DFT results

Co(OH)<sub>2</sub> [C2/m, No. 12] by r2SCAN+U+rVV10 -> hole DOS effective mass 3.9 m_0, N<sub>V</sub> (300 K) 1.9e+20 cm⁻³, splitting between the top valence band and the next same-spin band 0.11 eV
CdVCl<sub>4</sub> [C2/m, No. 12] by r2SCAN+U+rVV10 -> hole DOS effective mass 20 m_0, N<sub>V</sub> (300 K) 2.2e+21 cm⁻³, splitting between the top valence band and the next same-spin band 0.00 eV